Calculated properties

Task: estimate the HSE06 with spin–orbit coupling result for electrons in LuScO3 (Pnma).
Answer: absolute Seebeck coefficient S(T = 600 K) at doping level N = 1e+18 cm⁻³ -787 μV/K, absolute Seebeck coefficient S(T = 600 K) at doping level N = 1e+19 cm⁻³ -589 μV/K, absolute Seebeck coefficient S(T = 600 K) at doping level N = 1e+20 cm⁻³ -392 μV/K and absolute Seebeck coefficient S(T = 600 K) at doping level N = 1e+21 cm⁻³ -210 μV/K

Q: What does HSE06 with spin–orbit coupling give for electrons in alpha-NaVO3 (C2/c) (remark: The electrons are so heavy that they may hop rather than move in bands, which the calculation assumes)?
A: The absolute Seebeck coefficient S(T = 600 K) at doping level N = 1e+18 cm⁻³ is -890 μV/K, the absolute Seebeck coefficient S(T = 600 K) at doping level N = 1e+19 cm⁻³ is -691 μV/K, the absolute Seebeck coefficient S(T = 600 K) at doping level N = 1e+20 cm⁻³ is -493 μV/K and the absolute Seebeck coefficient S(T = 600 K) at doping level N = 1e+21 cm⁻³ is -293 μV/K.

Q: What does HSE06 with spin–orbit coupling give for holes in Li2Sr6Cr2ON8 (P-1)?
A: The absolute Seebeck coefficient S(T = 600 K) at doping level N = 1e+18 cm⁻³ is 760 μV/K, the absolute Seebeck coefficient S(T = 600 K) at doping level N = 1e+19 cm⁻³ is 562 μV/K, the absolute Seebeck coefficient S(T = 600 K) at doping level N = 1e+20 cm⁻³ is 364 μV/K and the absolute Seebeck coefficient S(T = 600 K) at doping level N = 1e+21 cm⁻³ is 168 μV/K.

Task: estimate the HSE06 with spin–orbit coupling result for electrons in K3Ta3O6(BO3)2 (P-62m).
Answer: absolute Seebeck coefficient S(T = 600 K) at doping level N = 1e+18 cm⁻³ -544 μV/K, absolute Seebeck coefficient S(T = 600 K) at doping level N = 1e+19 cm⁻³ -348 μV/K, absolute Seebeck coefficient S(T = 600 K) at doping level N = 1e+20 cm⁻³ -175 μV/K and absolute Seebeck coefficient S(T = 600 K) at doping level N = 1e+21 cm⁻³ -68 μV/K

Task: estimate the r2SCAN with spin–orbit coupling result for electrons in NaH (Fm-3m).
Answer: absolute Seebeck coefficient S(T = 600 K) at doping level N = 1e+18 cm⁻³ -639 μV/K, absolute Seebeck coefficient S(T = 600 K) at doping level N = 1e+19 cm⁻³ -441 μV/K, absolute Seebeck coefficient S(T = 600 K) at doping level N = 1e+20 cm⁻³ -247 μV/K and absolute Seebeck coefficient S(T = 600 K) at doping level N = 1e+21 cm⁻³ -88 μV/K

Task: estimate the r2SCAN with spin–orbit coupling result for electrons in BaMo2TeO9 (P21) (remark: The electrons are so heavy that they may hop rather than move in bands, which the calculation assumes).
Answer: absolute Seebeck coefficient S(T = 600 K) at doping level N = 1e+18 cm⁻³ -812 μV/K, absolute Seebeck coefficient S(T = 600 K) at doping level N = 1e+19 cm⁻³ -613 μV/K, absolute Seebeck coefficient S(T = 600 K) at doping level N = 1e+20 cm⁻³ -414 μV/K and absolute Seebeck coefficient S(T = 600 K) at doping level N = 1e+21 cm⁻³ -212 μV/K

Q: What does HSE06 with spin–orbit coupling give for electrons in monoclinic SiP2O7?
A: The absolute Seebeck coefficient S(T = 600 K) at doping level N = 1e+18 cm⁻³ is -498 μV/K, the absolute Seebeck coefficient S(T = 600 K) at doping level N = 1e+19 cm⁻³ is -302 μV/K and the absolute Seebeck coefficient S(T = 600 K) at doping level N = 1e+20 cm⁻³ is -124 μV/K.

Q: What does r2SCAN with spin–orbit coupling give for holes in zircon-type ScPO4 (I41/amd)?
A: The absolute Seebeck coefficient S(T = 600 K) at doping level N = 1e+18 cm⁻³ is 752 μV/K, the absolute Seebeck coefficient S(T = 600 K) at doping level N = 1e+19 cm⁻³ is 554 μV/K, the absolute Seebeck coefficient S(T = 600 K) at doping level N = 1e+20 cm⁻³ is 358 μV/K and the absolute Seebeck coefficient S(T = 600 K) at doping level N = 1e+21 cm⁻³ is 184 μV/K.

Task: estimate the r2SCAN with spin–orbit coupling result for electrons in tetragonal BaO2.
Answer: absolute Seebeck coefficient S(T = 600 K) at doping level N = 1e+18 cm⁻³ -530 μV/K, absolute Seebeck coefficient S(T = 600 K) at doping level N = 1e+19 cm⁻³ -334 μV/K and absolute Seebeck coefficient S(T = 600 K) at doping level N = 1e+20 cm⁻³ -152 μV/K

Task: estimate the HSE06 with spin–orbit coupling result for electrons in CaAgScF6 (P42nm).
Answer: absolute Seebeck coefficient S(T = 600 K) at doping level N = 1e+18 cm⁻³ -530 μV/K, absolute Seebeck coefficient S(T = 600 K) at doping level N = 1e+19 cm⁻³ -333 μV/K, absolute Seebeck coefficient S(T = 600 K) at doping level N = 1e+20 cm⁻³ -153 μV/K and absolute Seebeck coefficient S(T = 600 K) at doping level N = 1e+21 cm⁻³ -38 μV/K

Task: estimate the HSE06 with spin–orbit coupling result for electrons in RbCu2TaTe4 (Ama2).
Answer: absolute Seebeck coefficient S(T = 600 K) at doping level N = 1e+18 cm⁻³ -718 μV/K, absolute Seebeck coefficient S(T = 600 K) at doping level N = 1e+19 cm⁻³ -520 μV/K, absolute Seebeck coefficient S(T = 600 K) at doping level N = 1e+20 cm⁻³ -325 μV/K and absolute Seebeck coefficient S(T = 600 K) at doping level N = 1e+21 cm⁻³ -138 μV/K

Task: estimate the HSE06 with spin–orbit coupling result for electrons in Tl3VS4 (I-43m).
Answer: absolute Seebeck coefficient S(T = 600 K) at doping level N = 1e+18 cm⁻³ -726 μV/K, absolute Seebeck coefficient S(T = 600 K) at doping level N = 1e+19 cm⁻³ -528 μV/K, absolute Seebeck coefficient S(T = 600 K) at doping level N = 1e+20 cm⁻³ -340 μV/K and absolute Seebeck coefficient S(T = 600 K) at doping level N = 1e+21 cm⁻³ -178 μV/K

Q: What does HSE06 with spin–orbit coupling give for holes in SrMg2BiSb (P3m1)?
A: The absolute Seebeck coefficient S(T = 600 K) at doping level N = 1e+18 cm⁻³ is 474 μV/K, the absolute Seebeck coefficient S(T = 600 K) at doping level N = 1e+19 cm⁻³ is 285 μV/K and the absolute Seebeck coefficient S(T = 600 K) at doping level N = 1e+20 cm⁻³ is 130 μV/K.

Task: estimate the HSE06 with spin–orbit coupling result for holes in Sr2CaP4 (Fdd2).
Answer: absolute Seebeck coefficient S(T = 600 K) at doping level N = 1e+18 cm⁻³ 727 μV/K, absolute Seebeck coefficient S(T = 600 K) at doping level N = 1e+19 cm⁻³ 529 μV/K, absolute Seebeck coefficient S(T = 600 K) at doping level N = 1e+20 cm⁻³ 330 μV/K and absolute Seebeck coefficient S(T = 600 K) at doping level N = 1e+21 cm⁻³ 135 μV/K

Q: What does HSE06 with spin–orbit coupling give for electrons in Cs3As2Cl9 (P-3m1)?
A: The absolute Seebeck coefficient S(T = 600 K) at doping level N = 1e+18 cm⁻³ is -669 μV/K, the absolute Seebeck coefficient S(T = 600 K) at doping level N = 1e+19 cm⁻³ is -471 μV/K, the absolute Seebeck coefficient S(T = 600 K) at doping level N = 1e+20 cm⁻³ is -275 μV/K and the absolute Seebeck coefficient S(T = 600 K) at doping level N = 1e+21 cm⁻³ is -92 μV/K.

Task: estimate the r2SCAN with spin–orbit coupling result for electrons in Ge2Sb2S5 (P-3m1) (remark: The undoped crystal's own electrons and holes change the coefficient by 10 μV/K or more up to 10²⁰ per cm³ at 300 K, up to 10²⁰ at 600 K and up to 10²¹ at 900 K, and the second set's often at heavier doping and lower temperature too. Those values hang on the overlap, and on giving electrons and holes the same relaxation time. r2SCAN can close a real gap. HSE06 gives these bands a gap of 0.07 eV).
Answer: absolute Seebeck coefficient S(T = 600 K) at doping level N = 1e+18 cm⁻³ -46 μV/K, absolute Seebeck coefficient S(T = 600 K) at doping level N = 1e+19 cm⁻³ -48 μV/K, absolute Seebeck coefficient S(T = 600 K) at doping level N = 1e+20 cm⁻³ -64 μV/K and absolute Seebeck coefficient S(T = 600 K) at doping level N = 1e+21 cm⁻³ -65 μV/K

Task: estimate the r2SCAN with spin–orbit coupling result for electrons in NbO(AsO4) (P4/n).
Answer: absolute Seebeck coefficient S(T = 600 K) at doping level N = 1e+18 cm⁻³ -611 μV/K, absolute Seebeck coefficient S(T = 600 K) at doping level N = 1e+19 cm⁻³ -414 μV/K, absolute Seebeck coefficient S(T = 600 K) at doping level N = 1e+20 cm⁻³ -223 μV/K and absolute Seebeck coefficient S(T = 600 K) at doping level N = 1e+21 cm⁻³ -66 μV/K

Q: What does r2SCAN with spin–orbit coupling give for electrons in mullite-type Bi2Ga4O9?
A: The absolute Seebeck coefficient S(T = 600 K) at doping level N = 1e+18 cm⁻³ is -564 μV/K, the absolute Seebeck coefficient S(T = 600 K) at doping level N = 1e+19 cm⁻³ is -367 μV/K, the absolute Seebeck coefficient S(T = 600 K) at doping level N = 1e+20 cm⁻³ is -185 μV/K and the absolute Seebeck coefficient S(T = 600 K) at doping level N = 1e+21 cm⁻³ is -64 μV/K.

Q: What does r2SCAN with spin–orbit coupling give for electrons in Li3(TeO3)(OH) (P21/m)?
A: The absolute Seebeck coefficient S(T = 600 K) at doping level N = 1e+18 cm⁻³ is -739 μV/K, the absolute Seebeck coefficient S(T = 600 K) at doping level N = 1e+19 cm⁻³ is -541 μV/K, the absolute Seebeck coefficient S(T = 600 K) at doping level N = 1e+20 cm⁻³ is -344 μV/K and the absolute Seebeck coefficient S(T = 600 K) at doping level N = 1e+21 cm⁻³ is -155 μV/K.

Task: estimate the HSE06 with spin–orbit coupling result for electrons in Ag2PdF6 (P42/mnm).
Answer: absolute Seebeck coefficient S(T = 600 K) at doping level N = 1e+18 cm⁻³ -706 μV/K, absolute Seebeck coefficient S(T = 600 K) at doping level N = 1e+19 cm⁻³ -508 μV/K, absolute Seebeck coefficient S(T = 600 K) at doping level N = 1e+20 cm⁻³ -309 μV/K and absolute Seebeck coefficient S(T = 600 K) at doping level N = 1e+21 cm⁻³ -115 μV/K

Q: What does r2SCAN with spin–orbit coupling give for electrons in Sr2InGaO5 (Cmc21)?
A: The absolute Seebeck coefficient S(T = 600 K) at doping level N = 1e+18 cm⁻³ is -442 μV/K, the absolute Seebeck coefficient S(T = 600 K) at doping level N = 1e+19 cm⁻³ is -249 μV/K and the absolute Seebeck coefficient S(T = 600 K) at doping level N = 1e+20 cm⁻³ is -92 μV/K.

Q: What does HSE06 with spin–orbit coupling give for electrons in Sr2LuNbO6 (P21/c)?
A: The absolute Seebeck coefficient S(T = 600 K) at doping level N = 1e+18 cm⁻³ is -698 μV/K, the absolute Seebeck coefficient S(T = 600 K) at doping level N = 1e+19 cm⁻³ is -501 μV/K, the absolute Seebeck coefficient S(T = 600 K) at doping level N = 1e+20 cm⁻³ is -315 μV/K and the absolute Seebeck coefficient S(T = 600 K) at doping level N = 1e+21 cm⁻³ is -152 μV/K.

Task: estimate the r2SCAN with spin–orbit coupling result for electrons in Ga2Ge2O7 (C2/m).
Answer: absolute Seebeck coefficient S(T = 600 K) at doping level N = 1e+18 cm⁻³ -422 μV/K, absolute Seebeck coefficient S(T = 600 K) at doping level N = 1e+19 cm⁻³ -230 μV/K and absolute Seebeck coefficient S(T = 600 K) at doping level N = 1e+20 cm⁻³ -80 μV/K

Q: What does r2SCAN with spin–orbit coupling give for holes in Cu2InGaSe4 (I-4) (remark: The undoped crystal's own electrons and holes change the coefficient by 10 μV/K or more up to 10¹⁹ per cm³ at 600 K and up to 10²⁰ at 900 K, and the second set's often at heavier doping and lower temperature too. Those values, of which some even have their sign reversed, hang on the gap, and on giving electrons and holes the same relaxation time. r2SCAN usually makes a gap too narrow. HSE06 gives these bands a gap of 1.03 eV)?
A: The absolute Seebeck coefficient S(T = 600 K) at doping level N = 1e+18 cm⁻³ is -96 μV/K, the absolute Seebeck coefficient S(T = 600 K) at doping level N = 1e+19 cm⁻³ is 404 μV/K, the absolute Seebeck coefficient S(T = 600 K) at doping level N = 1e+20 cm⁻³ is 284 μV/K and the absolute Seebeck coefficient S(T = 600 K) at doping level N = 1e+21 cm⁻³ is 126 μV/K.

Task: estimate the r2SCAN with spin–orbit coupling result for holes in LiBa2ReN4 (P21/m).
Answer: absolute Seebeck coefficient S(T = 600 K) at doping level N = 1e+18 cm⁻³ 778 μV/K, absolute Seebeck coefficient S(T = 600 K) at doping level N = 1e+19 cm⁻³ 579 μV/K, absolute Seebeck coefficient S(T = 600 K) at doping level N = 1e+20 cm⁻³ 381 μV/K and absolute Seebeck coefficient S(T = 600 K) at doping level N = 1e+21 cm⁻³ 182 μV/K

Task: estimate the r2SCAN with spin–orbit coupling result for electrons in ordered In0.5Al0.5Te (I4/mcm) (remark: The undoped crystal's own electrons and holes change the coefficient by 10 μV/K or more up to 10¹⁹ per cm³ at 300 K, up to 10¹⁹ at 600 K and up to 10²⁰ at 900 K, and the second set's often at heavier doping and lower temperature too. Those values, of which some even have their sign reversed, hang on the gap, and on giving electrons and holes the same relaxation time. r2SCAN usually makes a gap too narrow. HSE06 gives these bands a gap of 0.18 eV).
Answer: absolute Seebeck coefficient S(T = 600 K) at doping level N = 1e+18 cm⁻³ 32 μV/K, absolute Seebeck coefficient S(T = 600 K) at doping level N = 1e+19 cm⁻³ -29 μV/K and absolute Seebeck coefficient S(T = 600 K) at doping level N = 1e+20 cm⁻³ -126 μV/K

Q: What does HSE06 with spin–orbit coupling give for electrons in Cu3NbTe3Se (R3m)?
A: The absolute Seebeck coefficient S(T = 600 K) at doping level N = 1e+18 cm⁻³ is -687 μV/K, the absolute Seebeck coefficient S(T = 600 K) at doping level N = 1e+19 cm⁻³ is -489 μV/K, the absolute Seebeck coefficient S(T = 600 K) at doping level N = 1e+20 cm⁻³ is -293 μV/K and the absolute Seebeck coefficient S(T = 600 K) at doping level N = 1e+21 cm⁻³ is -112 μV/K.

Task: estimate the r2SCAN with spin–orbit coupling result for electrons in Sr2ScAlSe5 (Cmc21).
Answer: absolute Seebeck coefficient S(T = 600 K) at doping level N = 1e+18 cm⁻³ -561 μV/K, absolute Seebeck coefficient S(T = 600 K) at doping level N = 1e+19 cm⁻³ -364 μV/K, absolute Seebeck coefficient S(T = 600 K) at doping level N = 1e+20 cm⁻³ -177 μV/K and absolute Seebeck coefficient S(T = 600 K) at doping level N = 1e+21 cm⁻³ -38 μV/K

Task: estimate the r2SCAN with spin–orbit coupling result for electrons in AlV3O9 (C2/c) (remark: The electrons are so heavy that they may hop rather than move in bands, which the calculation assumes).
Answer: absolute Seebeck coefficient S(T = 600 K) at doping level N = 1e+18 cm⁻³ -756 μV/K, absolute Seebeck coefficient S(T = 600 K) at doping level N = 1e+19 cm⁻³ -557 μV/K, absolute Seebeck coefficient S(T = 600 K) at doping level N = 1e+20 cm⁻³ -359 μV/K and absolute Seebeck coefficient S(T = 600 K) at doping level N = 1e+21 cm⁻³ -164 μV/K

Q: What does HSE06 with spin–orbit coupling give for holes in Tl2TiO3 (Pnma)?
A: The absolute Seebeck coefficient S(T = 600 K) at doping level N = 1e+18 cm⁻³ is 778 μV/K, the absolute Seebeck coefficient S(T = 600 K) at doping level N = 1e+19 cm⁻³ is 580 μV/K, the absolute Seebeck coefficient S(T = 600 K) at doping level N = 1e+20 cm⁻³ is 381 μV/K and the absolute Seebeck coefficient S(T = 600 K) at doping level N = 1e+21 cm⁻³ is 177 μV/K.

Q: What does HSE06 with spin–orbit coupling give for holes in LaSiP3 (P21/c)?
A: The absolute Seebeck coefficient S(T = 600 K) at doping level N = 1e+18 cm⁻³ is 702 μV/K, the absolute Seebeck coefficient S(T = 600 K) at doping level N = 1e+19 cm⁻³ is 504 μV/K, the absolute Seebeck coefficient S(T = 600 K) at doping level N = 1e+20 cm⁻³ is 306 μV/K and the absolute Seebeck coefficient S(T = 600 K) at doping level N = 1e+21 cm⁻³ is 110 μV/K.

Q: What does r2SCAN with spin–orbit coupling give for electrons in Cu(C4H4N2)(SCN) (P21) (remark: The undoped crystal's own electrons and holes change the coefficient by 10 μV/K or more up to 10¹⁸ per cm³ at 900 K, and the second set's often at heavier doping and lower temperature too. Those values hang on the gap, and on giving electrons and holes the same relaxation time. r2SCAN usually makes a gap too narrow. HSE06 gives these bands a gap of 2.49 eV; The electrons are so heavy that they may hop rather than move in bands, which the calculation assumes)?
A: The absolute Seebeck coefficient S(T = 600 K) at doping level N = 1e+18 cm⁻³ is -804 μV/K, the absolute Seebeck coefficient S(T = 600 K) at doping level N = 1e+19 cm⁻³ is -605 μV/K, the absolute Seebeck coefficient S(T = 600 K) at doping level N = 1e+20 cm⁻³ is -407 μV/K and the absolute Seebeck coefficient S(T = 600 K) at doping level N = 1e+21 cm⁻³ is -206 μV/K.